Ti2PSe in R3m | r2SCAN meta-GGA | energy above hull: 79 meV/atom | cohesive energy: 5.07 eV/atom | states at Fermi level: 0.65 per eV per atom | unenhanced Sommerfeld coefficient: 6.16 mJ/(mol K²) | density: 5.16 g/cm³
Y-Zn-Al compound Y$_3$Zn$_3$Al in C2/m | r2SCAN meta-GGA | energy above hull: 37 meV/atom | cohesive energy: 3.32 eV/atom | states at Fermi level: 0.84 per eV per atom | unenhanced Sommerfeld coefficient: 13.79 mJ/(mol K²) | density: 5.20 g/cm³
InSnO2 in R-3m | r²SCAN+rVV10, quasi-harmonic to first order, at constant pressure, with the electrons' part, if any | heat capacity at constant pressure at 300 K by r2SCAN: 86.4 J/(mol K)
cubic perovskite NbBaO$_3$ in Pm$\bar{3}$m, at 6 GPa | PBEsol+DMFT | electronic heat capacity coefficient γ: 4.135 mJ/(mol K²)
Ti$_3$C$_4$N$_8$ in P6$_3$/mmc, double counting: fixed, bands: r2scan, kelvin: 600 | r²SCAN+DMFT at 600 K with a fixed double counting | magnetic ions' share of the states at the poorer edge of the gap by DMFT, taken as 0 if there is no gap or a wide band sets it: 0.00 % | electronic heat capacity coefficient by DMFT: 27 mJ/(mol K²)
Li-Hg-Pb compound Li$_5$Hg$_4$Pb in P4/mmm | r2SCAN meta-GGA | energy above hull: 4 meV/atom | cohesive energy: 1.62 eV/atom | states at Fermi level: 0.30 per eV per atom | unenhanced Sommerfeld coefficient: 7.1 mJ/(mol K²) | density: 9.22 g/cm³ | formation energy with spin-orbit coupling: -0.397 eV/atom
Am$_7$O$_{12}$ (americium oxide) in R$\bar{3}$ | r2SCAN meta-GGA | energy above hull: 0.0 meV/atom | cohesive energy: 5.84 eV/atom | states at Fermi level: 0.39 per eV per atom | unenhanced Sommerfeld coefficient: 17.3 mJ/(mol K²) | density: 11.07 g/cm³ | formation energy with spin-orbit coupling: -3.301 eV/atom
yttrium hexacyanocobaltate(III) (YCo(CN)6) in P6$_3$/mmc | r2SCAN meta-GGA | isochoric heat capacity (50 K): 50 J/(mol K) | isochoric heat capacity (100 K): 111 J/(mol K) | isochoric heat capacity (200 K): 193 J/(mol K) | isochoric heat capacity (298 K): 238 J/(mol K) | isochoric heat capacity (600 K): 288 J/(mol K) | isochoric heat capacity (1000 K): 315 J/(mol K)
V-Rh-Pt compound VRh$_2$Pt$_8$ in C2/m | r2SCAN meta-GGA | energy above hull: 21 meV/atom | cohesive energy: 5.77 eV/atom | states at Fermi level: 1.12 per eV per atom | unenhanced Sommerfeld coefficient: 28.9 mJ/(mol K²) | density: 18.52 g/cm³ | formation energy with spin-orbit coupling: -0.221 eV/atom
Co-Al compound Co$_7$Al in Fm$\bar{3}$m, +0.8% biaxial strain in the (001) plane | PBEsol+DMFT | electronic heat capacity coefficient γ: 83.68 mJ/(mol K²)
C in R-3m | r²SCAN+rVV10 | energy above hull: 6 meV/atom | cohesive energy: 7.70 eV/atom | states at Fermi level: 0.011 per eV per atom | unenhanced Sommerfeld coefficient: 0.03 mJ/(mol K²) | density: 2.22 g/cm³; vs measured: C (diamond, Fd-3m): cohesive energy = 710 kJ/mol (approximate value); C (fcc): density = 3.515 g/cm³; C (graphite): Sommerfeld coefficient = 0.0138 mJ/(mol K²) (natural Madagascar graphite, fit below 1 K, low-temperature specific heat)
CuFeAlO$_4$ (copper iron aluminum oxide) in P2$_1$ | r²SCAN+U | vibrational entropy (50 K): 4.2 J/(mol K) | vibrational entropy (100 K): 21.0 J/(mol K) | vibrational entropy (200 K): 68.6 J/(mol K) | vibrational entropy (298 K): 114.1 J/(mol K) | vibrational entropy (600 K): 216.3 J/(mol K) | vibrational entropy (1000 K): 301.0 J/(mol K)
zincospiroffite (Zn$_2$Te$_3$O$_8$) | r²SCAN+rVV10, harmonic, at constant volume | harmonic heat capacity at 298 K by r2SCAN: 254 J/(mol K)
Ba-Au-Al compound Ba$_2$Au$_5$Al$_5$ in Amm2 | r2SCAN meta-GGA | energy above hull: 0.0 meV/atom | cohesive energy: 3.95 eV/atom | states at Fermi level: 0.31 per eV per atom | unenhanced Sommerfeld coefficient: 8.8 mJ/(mol K²) | density: 9.00 g/cm³ | formation energy with spin-orbit coupling: -0.708 eV/atom
NaLi$_7$Be$_4$F$_{16}$ (sodium lithium beryllium fluoride) in Pm, element: Li | a learned potential, harmonic, on a structure that the potential relaxed and DFT didn't | ratio of the lowest phonon gap's upper edge to its lower (1 if there is no gap) by a learned potential: 1.04 | zero-point energy by a learned potential: 69.8 meV per atom | vibrational entropy at 298 K by a learned potential: 535 J/(mol K) | mean frequency of Li's vibrations by a learned potential: 336 cm⁻¹
BaPdZn in P213 | r2SCAN meta-GGA | energy above hull: 32 meV/atom | cohesive energy: 3.05 eV/atom | states at Fermi level: 0.68 per eV per atom | unenhanced Sommerfeld coefficient: 4.77 mJ/(mol K²) | density: 6.31 g/cm³